DFT results

formula & method & interfacial work of separation [J m⁻²] & closest atomic contact across the interface [Å] & interfacial dipole [eV] \\
\hline
Ag2ZnSnS4(110) covered by Li3P(10-10) & r²SCAN+rVV10 & 0.698 & 2.33 & -2.12 \\